* α-quartz SiO2, Hf_Si-C_O associate: PBE0 (remark: C_O–Hf_Si(+4) can rearrange into a lower defect; C_O–Hf_Si(+4) has rearranged away from the named sites; C_O–Hf_Si(+4) may not be converged; C_O–Hf_Si(+3) has rearranged away from the named sites; C_O–Hf_Si(+3) may not be converged; the host may rearrange around C_O–Hf_Si(+3); the host may rearrange around C_O–Hf_Si(+4)) charge-state transition level (+4/+3) referenced to the VBM 0.80 eV
* Li3Ce3MnSe8 (R-3m): DFT-r2SCAN magnetization 0.19 T, spin polarization P at the Fermi energy 100 %